RbLiPbBr₄ (P2₁/m) was studied in r2SCAN+rVV10, where its cell volume equals 439.9 Å³ and its number of formula units Z equals 2. LaYCo (Immm) was studied in PET-OMat-S (machine-learned potential), where its volume of the unit cell (12 atoms) equals 314.6 Å³. TaCoCuAl (F4̄3m) was studied in r²SCAN, where its volume of the conventional unit cell (16 atoms) equals 212.6 Å³. Within PBEsol, tetragonal perovskite BaPbO₃ is found to have a cell volume V (20 atoms) of 312.7 Å³. Fe₄Ni₅Rh₂ (P1̄) was studied in r²SCAN, where its unit-cell volume (11 atoms) equals 129.9 Å³. IrRhZnGa (F-43m) was studied in r2SCAN+SOC, where its conventional cell volume (16 atoms) equals 215.8 Å³. Within WC, Ba₂SeS₂ (Cmc2₁) is found to have a volume of the unit cell (Z = 4) of 584.9 Å³. Ag₂YTe₂I (R3m) was studied in r²SCAN, where its cell volume V (hexagonal axes) equals 594.2 Å³ and its number of atoms in the cell equals 18.